Simulation summary

With rVV10, we obtain for ordered ZrTe0.5Se0.5 (Imma) a unit-cell volume of 395.1 Å³ and a number of atoms in the cell of 16.
Calculations on LiMnRhO4 (Imma) with PET-OMat-S (machine-learned potential) yield a conventional cell volume (Z = 4) of 299.0 Å³.
Calculations on Cu1 In1 Ni1 Sn1 (F-43m) with PBE yield a volume of the conventional unit cell (Z = 4) of 288.8 Å³.
Calculations on La2 O6 Pb1 Sr1 (R-3) with SevenNet-l3i5 (machine-learned potential) yield a cell volume (hexagonal axes, 30 atoms) of 515.1 Å³.
With PET-OMat-S (machine-learned potential), we obtain for Rb2CaMgAs2 (P-4m2) a unit cell volume of 194.9 Å³ and a number of formula units Z of 1.
Calculations on ordered SiSe0.5S0.5 (C2) with rVV10 yield a volume of the conventional unit cell of 200.8 Å³, a number of atoms in the cell of 8 and a volume per atom of 25.10 Å³.
Calculations on inverse Heusler Mn2CoSi with PBE yield a conventional cell volume (16 atoms) of 177.4 Å³.
Calculations on Cl1 S1 Sr1 Tl1 (R3m) with PBEsol yield a unit cell volume (hexagonal axes) of 359.2 Å³ and a number of atoms in the cell of 12.
With vdW-DF3-opt2, we obtain for HfTiAg (P4/nmm) a volume of the conventional unit cell (Z = 2) of 110.8 Å³.
With r2SCAN+rVV10, we obtain for CrSe3 (P21/c) a unit cell volume of 710.7 Å³ and a number of formula units Z of 8.
With HSE06, we obtain for ordered CdTe0.5Se0.5 (Cmmm) a unit cell volume of 539.8 Å³, a number of atoms in the cell of 16 and a volume per atom of 33.74 Å³.
Calculations on Co1 O1 Pt1 Se1 (R3m) with CHGNet 0.3.0 (machine-learned potential) yield a volume of the conventional unit cell (hexagonal axes, Z = 3) of 177.4 Å³ and a volume per atom of 14.78 Å³.